According to vdW-DF, Nb2Co8NiAl intermetallic (P3m1) has a computed energy gap of 0.00 eV.
According to r2SCAN, AgAsS (Pnma) (at 300 K) has a κ_lat (a axis) of 0.62 W/mK, a b-axis lattice thermal conductivity of 1.6 W/mK and a lattice thermal conductivity along the c axis of 0.77 W/mK.
According to r2SCAN, AgGa3 intermetallic (Pmm2) has a mean Bader atomic volume of silver of 18.9 Å3 and a mean Bader atomic volume of gallium of 17.6 Å3.
According to r2SCAN+SOC, Sr4RhNbO8 (Cmmm) has an undoped a-axis Seebeck coefficient at 900 K of -856 μV/K, a thermoelectric power of the undoped crystal parallel to the b axis at 900 K of 1280 μV/K and an intrinsic Seebeck coefficient along the c axis at 900 K of -859 μV/K.
At the r2SCAN+rVV10 shifted to the HSE06 gap level, C12H12N10NiO4S2 (P-1) shows a refractive index extrapolated to infinite wavelength of 1.80, a high-frequency dielectric constant ε_∞ of 3.24, an index of refraction at 589 nm of 1.85, a birefringence in the long-wavelength limit of 0.551, an optical anisotropy Δn (589 nm) of 0.612 and an Abbe number of 23.
At the r2SCAN+rVV10 level, the (0001) surface plane of calcium gallium bromide Ca2Ga2Br (P6_3/mmc) shows a vacuum work function of 3.25 eV.
At the HSE06 level, P on the Al site (P_{Al}) in melt-quenched amorphous Al42.86N14.29O42.86 (mean of the individual site values) (remark: this method missed its lab check in oxides; a learned potential made the glass) shows a +1 → +2 charge transition level above the valence band top, atoms fixed in the relaxed structure of charge state +1 of 0.10 eV, a vertical (Franck–Condon) +1 → +2 transition level below the CBM of 4.47 eV, a +1 → 0 charge transition level above the valence band top, atoms fixed in the relaxed structure of charge state +1 of 4.04 eV, a vertical (Franck–Condon) +1 → 0 transition level below the CBM of 0.53 eV, a 0 → +1 charge transition level above the valence band top, atoms fixed in the relaxed structure of charge state 0 of 0.14 eV and a vertical (Franck–Condon) 0 → +1 transition level below the CBM of 4.44 eV.
According to SCAN0, the scandium indium sulfide ScInS2 (R-3m) (under biaxial strain of -1% in the (0001) plane) has a computed E_g (direct) of 3.249 eV.
At the PBEsol level, Ti3Pb intermetallic (I4/mmm) shows an E_form of -0.10 eV atom⁻¹.
According to r2SCAN+SOC, half-Heusler ErAuSn (remark: The undoped crystal's own electrons and holes change the coefficient by 10 μV/K or more up to 10²⁰ per cm³ at 300 K, up to 10²⁰ at 600 K and up to 10²⁰ at 900 K, and the second set's often at heavier doping and lower temperature too. Those values, of which some even have their sign reversed, hang on the overlap, and on giving electrons and holes the same relaxation time. r2SCAN can close a real gap. In the DFT code and without spin-orbit coupling, HSE06 gives these bands a gap of 0.20 eV) has a Seebeck coefficient S of the undoped material at 300 K of -37 μV/K, a Seebeck coefficient S of the undoped material at 600 K of -40 μV/K and a Seebeck coefficient S of the undoped material at 900 K of -42 μV/K.
According to r2SCAN, Ba2Sr3Ga2 (C2/m) has a ρλ product along the least favorable axis of 156 ×10⁻¹⁶ Ω m² and a charge-current spin polarization P_j of -16 %.
According to r2SCAN+rVV10, Cr2S2IBr (Pmm2) has a nearest-neighbour Cr–S distance of 2.40 Å, a nearest-neighbour Cr–Br distance of 2.52 Å and a nearest-neighbour Cr–I distance of 2.69 Å.